Compound	Space group	Method	Result
V2Co	#140	BLYP	unit-cell volume (Z = 4) 157.0 Å³
Ca3In	#194	r2SCAN meta-GGA	cell volume 272.7 Å³; number of formula units Z 2
Na2LiAuTe2	Pmc21	r2SCAN+rVV10	volume of the unit cell 298.3 Å³; number of atoms in the cell 12; volume per atom 24.86 Å³
UCuPO	P4/nmm	r2SCAN meta-GGA	conventional cell volume (8 atoms) 118.7 Å³; volume per atom 14.84 Å³
SrAcTcN4	#11	r2SCAN meta-GGA	unit cell volume 253.1 Å³; number of formula units Z 2; volume per atom 18.08 Å³
Cs3BS3	P63/m	MACE-MPA-0 (machine-learned potential)	unit-cell volume (Z = 2) 738.3 Å³; volume per atom 52.73 Å³
HgTl2PbCl4	C2/m	DFT (PBEsol)	cell volume V (16 atoms) 471.5 Å³; volume per atom 29.47 Å³
TaRu3	P63/mmc	r2SCAN+SOC	cell volume (8 atoms) 116.2 Å³; volume per atom 14.53 Å³
InAl4N5	#36	HSE06 hybrid DFT	conventional cell volume (40 atoms) 449.2 Å³
Mg4HfTiS8	#17	MACE-MPA-0+D3(BJ) (machine-learned potential)	unit cell volume 568.8 Å³; number of formula units Z 2; volume per atom 20.31 Å³
chalcopyrite copper gallium diselenide	-	DFT (PBEsol)	unit-cell volume 347.4 Å³; number of formula units Z 4
Pb2ZrO6	#14	r2SCAN meta-GGA	unit cell volume 245.7 Å³; number of formula units Z 2